Simulation summary

Mg2MnIn3S8 (C2/m), at 300 K; r²SCAN; cubic anharmonic force as a percentage of the harmonic force at classical thermal displacements: 19; percent of heat-carrying phonon scattering due to four-phonon processes: 7; percentage of lattice thermal conductivity from wave-like tunnelling: 6
CrGe (P213), at 300 K; r²SCAN; cubic anharmonic force as a percentage of the harmonic force at classical thermal displacements: 20; percent of heat-carrying phonon scattering due to four-phonon processes: 6; percentage of lattice thermal conductivity from wave-like tunnelling: 4
ZnInGaTe₂Se₂ (P1), 600 K; r²SCAN+rVV10; cubic anharmonic force as a percentage of the harmonic force at classical thermal displacements: 27; percent of heat-carrying phonon scattering due to four-phonon processes: 16; percentage of lattice thermal conductivity from wave-like tunnelling: 4
NaTbO₂ (I4₁/amd), 300 K; r²SCAN; cubic anharmonic force as a percentage of the harmonic force at classical thermal displacements: 16; percent of heat-carrying phonon scattering due to four-phonon processes: 25; percentage of lattice thermal conductivity from wave-like tunnelling: 5
SrGe₂P₂ (R3̄m), 300 K; r²SCAN+rVV10; cubic anharmonic force as a percentage of the harmonic force at classical thermal displacements: 20; percent of heat-carrying phonon scattering due to four-phonon processes: 12; percentage of lattice thermal conductivity from wave-like tunnelling: 2
ordered ZnTe₀.₅Se₀.₅ (Cm), 300 K; r²SCAN+rVV10; cubic anharmonic force as a percentage of the harmonic force at classical thermal displacements: 21; percent of heat-carrying phonon scattering due to four-phonon processes: 15; percentage of lattice thermal conductivity from wave-like tunnelling: 1
calcium magnesium metasilicate diopside, 300 K; r²SCAN; cubic anharmonic force as a percentage of the harmonic force at classical thermal displacements: 14; percent of heat-carrying phonon scattering due to four-phonon processes: 9; percentage of lattice thermal conductivity from wave-like tunnelling: 7
ordered Mg₀.₁₂₅Cd₀.₈₇₅Te (F4̄3m), 300 K; r²SCAN+rVV10; cubic anharmonic force as a percentage of the harmonic force at classical thermal displacements: 24; percent of heat-carrying phonon scattering due to four-phonon processes: 34
Zr₂Pt₂AlSb (I4̄2d), 600 K; r²SCAN; cubic anharmonic force as a percentage of the harmonic force at classical thermal displacements: 18; percent of heat-carrying phonon scattering due to four-phonon processes: 6; percentage of lattice thermal conductivity from wave-like tunnelling: 5
SrGaPO (P6₃mc), 600 K; r²SCAN; cubic anharmonic force as a percentage of the harmonic force at classical thermal displacements: 27; percent of heat-carrying phonon scattering due to four-phonon processes: 16; percentage of lattice thermal conductivity from wave-like tunnelling: 2
Ag₃VSe₄ (P4̄3m), 300 K; r²SCAN+rVV10; cubic anharmonic force as a percentage of the harmonic force at classical thermal displacements: 22; percent of heat-carrying phonon scattering due to four-phonon processes: 42; percentage of lattice thermal conductivity from wave-like tunnelling: 7
RbAuS (Cmcm), 300 K; r²SCAN+rVV10; cubic anharmonic force as a percentage of the harmonic force at classical thermal displacements: 24; percent of heat-carrying phonon scattering due to four-phonon processes: 20; percentage of lattice thermal conductivity from wave-like tunnelling: 6